DFT results

HfSeH2 (R3m) ((0001)-plane biaxial strain: -1.5%) was studied in r2SCAN meta-GGA, where its strain energy E_s equals 5.246 meV/atom and its average in-plane stress (tensile positive) equals -4.827 GPa.
rhombohedral antimony tritelluride (R-3m) (+1.6% [1-100] uniaxial strain, lateral dimensions fixed) was studied in r²SCAN+rVV10, where its strain energy E_s equals 1.860 meV/atom and its uniaxial stress (tension positive) equals 1.180 GPa.
Within DFT-LDA, calcium metaniobate (CaNb2O6) (C2/m) ((001)-plane biaxial strain: +1%) is found to have a strain energy E_s of 1.692 meV/atom and an average in-plane stress (tensile positive) of 2.193 GPa.
CdHg2ZnTe4 (P-4m2) (ε_biax = +2% in the (110) plane, all other strains zero) was studied in PET-OMat-S (machine-learned potential), where its strain energy E_s equals 6.142 meV/atom and its average in-plane stress (tensile positive) equals 1.370 GPa.
silver tetrachloroaurate (AgAuCl4) (C2/c) ((001)-plane biaxial strain: +2%) was studied in PET-OMAD-S+D3(BJ) (machine-learned potential), where its strain energy E_s equals 1.120 meV/atom and its average in-plane stress (tensile positive) equals 0.381 GPa.
Ti5Co4Ag (P4/mmm) (+1.5% [110] uniaxial strain) was studied in EAM (force field) (remark: doubtful: it relaxed to a cell whose proportions differ from the given one's by over 8%), where its strain energy E_s equals 0.630 meV/atom and its uniaxial stress (tension positive) equals 0.820 GPa.
AlBN2 (Pm) (+1% [100] uniaxial strain) was studied in rVV10, where its strain energy E_s equals 0.665 meV/atom and its uniaxial stress (tension positive) equals 2.147 GPa.
Within GGA-PBEsol, B2PAs (Pmc2_1) ((001)-plane biaxial strain: +2.4%) is found to have a strain energy E_s of 18.20 meV/atom and an average in-plane stress (tensile positive) of 9.252 GPa.
Within TM, Ba2ZrTiO6 (Fm-3m) (+1.5% uniaxial strain along [111]) is found to have a strain energy E_s of 2.357 meV/atom and a uniaxial stress (tension positive) of 3.737 GPa.
Within PET-MAD-S 1.6 (machine-learned potential), Rb2Cu2HfS4 (C222) (+1.5% [001] uniaxial strain) is found to have a strain energy E_s of 1.134 meV/atom and a uniaxial stress (tension positive) of 1.000 GPa.
Within Stillinger-Weber (force field), Zn2SSe (R3m) (ε_biax = +2% in the (0001) plane, all other strains zero) is found to have a strain energy E_s of 9.453 meV/atom and an average in-plane stress (tensile positive) of 3.391 GPa.
Within r²SCAN+D3(BJ), Sb2SSeTe (P2_1/m) ((010)-plane biaxial strain: +2%) is found to have a strain energy E_s of 2.395 meV/atom and an average in-plane stress (tensile positive) of 0.581 GPa.